DFT results

Y4Al4O11 (P1) by r2SCAN → energy above hull 82 meV/atom, cohesive energy 6.72 eV/atom, density 5.23 g/cm³